At the DFT (r2SCAN) level, Sc3RuAg2 [Cmmm] shows a volume of the unit cell (Z = 4) of 447.1 Å³ and a volume per atom of 18.63 Å³.